Within SevenNet-0 (machine-learned potential), ordered Hf0.75Zr0.25O2 (space group I-42m) is found to have a conventional cell volume (24 atoms) of 273.5 Å³ and a volume per atom of 11.40 Å³.
ZrCu2Sn2 (space group I4/mmm) was studied in DFT (LDA), where its conventional cell volume (10 atoms) equals 180.8 Å³.
Within DFT-r2SCAN, Mo4Nb5 (space group I4/mmm) is found to have a conventional cell volume (Z = 2) of 303.2 Å³.
Tl4SrBaSe4 (space group P2/m) was studied in rVV10, where its conventional cell volume equals 336.2 Å³, its number of formula units Z equals 1 and its volume per atom equals 33.62 Å³.
Within rev-vdW-DF2, Pt4SnS7Se3 (space group P3m1) is found to have a conventional cell volume (Z = 1) of 297.6 Å³ and a volume per atom of 19.84 Å³.
Within PBE+D3(BJ), BiSbTe3 (space group R3m) is found to have a conventional cell volume (hexagonal axes, 15 atoms) of 488.3 Å³.
Within PET-OMAD-S (machine-learned potential), BaPbW2O8 (space group I-4) is found to have a conventional cell volume of 376.3 Å³ and a number of formula units Z of 2.
Within PET-OMAD-S (machine-learned potential), ordered Ga0.75Al0.25P0.75Sb0.25 (space group Cm) is found to have a conventional cell volume of 352.8 Å³ and a number of atoms in the cell of 16.
MgPbSSe (space group R3m) was studied in PET-OMat-S (machine-learned potential), where its conventional cell volume (hexagonal axes) equals 339.0 Å³ and its number of atoms in the cell equals 12.
Sn5Se4Te (space group Immm) was studied in DFT-r2SCAN, where its conventional cell volume equals 565.0 Å³, its number of formula units Z equals 2 and its volume per atom equals 28.25 Å³.
VPbO3Cl (space group Pnma) was studied in PBE0, where its conventional cell volume (Z = 4) equals 408.7 Å³.
Within r²SCANh, W12Zn11CdO48 (space group C2) is found to have a conventional cell volume (Z = 2) of 1588 Å³.